type-I clathrate K4Si23; MS2; unit cell volume: 1076 Å³; number of formula units Z: 2
alpha-NaS (#189); r²SCAN; unit-cell volume: 264.3 Å³; number of atoms in the cell: 12
CdZnTe2 (#156); bond-order (force field); cell volume V: 122.8 Å³; number of atoms in the cell: 4
Y2W2Fe3Co12 (#166); r²SCAN; cell volume (hexagonal axes, Z = 3): 754.7 Å³
NiCu4Al5 (#12); PET-OMat-S (machine-learned potential); cell volume V (Z = 2): 274.1 Å³
BaCaTe2 (#123); r²SCAN; unit cell volume: 155.4 Å³; number of formula units Z: 1
Hf2TiSnSe8 (#12); HSE06+D3(BJ); unit cell volume (Z = 2): 557.5 Å³
TaWN (#156); GGA-PBEsol; unit cell volume: 37.91 Å³; number of atoms in the cell: 3